DFT results

Formula  Space group  System  Theory  Remark  Result
SeS2  C2  -  DFT-r2SCAN  -  magnetic moment 0.00 Bohr magnetons per atom
tetragonal Th2O2TeS  P4mm  without spin polarization  DFT-r2SCAN  -  computed direct gap Eg^dir 0.97 eV
VCoSi  F-43m  -  DFT-PBE  -  computed bandgap 0.54 eV
rhombohedral PdNiSi4  R-3m  -  DFT-r2SCAN  -  volumetric mass density 5.285 g cm⁻³; mean NN distance 2.365 Å; cell length a 3.929 Å; length of lattice vector c 19.56 Å; average Pd-site bond length (8 nearest neighbors) 2.470 Å
CsNaAg2Te2  P-6m2  gap: HSE06, wavelength: 589, thickness: 500  an independent-particle absorption spectrum (r2SCAN+rVV10, shifted to HSE06's gap)  -  computed optical absorption edge minus bandgap 0.24 eV; polarization anisotropy of the absorption onset 1.06 eV; absorption coefficient at 589 nm 8.16 per μm; maximum theoretical power conversion efficiency (PCE) of a solar absorber layer 500 nm thick 25.5 %; refractive index at a wavelength of 589 nm 2.84; birefringence at 589 nm 0.495
AlSb doped to 10^19.5 cm⁻³ with beryllium and grown at 900 °C with the anion chemical potential a fraction 1 of the way from the anion-poor to the anion-rich limit  -  -  VASP (PBEsol with hybrid band edges)  in holes, at the solubility limit  log10 of the doping limit in cm⁻³ 19.59
cubic YPd2Al  Fm-3m  -  DFT-r2SCAN  -  formation enthalpy -0.86 eV per atom
orthorhombic SnMgO2  Imma  -  DFT-HSE06  -  computed minimum vertical band gap 2.906 eV